ScBP2 [P-3m1] / r²SCAN / lattice constant a 3.295 Å / lattice constant c 12.87 Å / density 3.230 g/cm³ / mean distance to the nearest neighbour 2.255 Å
Nb2TiMgPb4O12 [Pmm2] / HSE / theoretical least direct gap 3.65 eV
Ni4PdCoFe2 [C2/m], under uniaxial strain of +1.5% in the [010] direction / EAM (force field) / energy relative to the unstrained cell 0.672 meV/atom / uniaxial stress, positive in tension 1.266 GPa
cobalt arsenic sulfide [P213] / GGA-PBEsol (remark: without LO-TO splitting) / highest zone-center phonon frequency 392 cm-1